r2SCAN+rVV10 gives ThI2Br2 (C2/m) a volume of the unit cell (20 atoms) of 791.0 Å³.
mBEEF gives CuSO4 (C2/c, #15) a volume of the unit cell of 321.4 Å³ and a number of atoms in the cell of 24.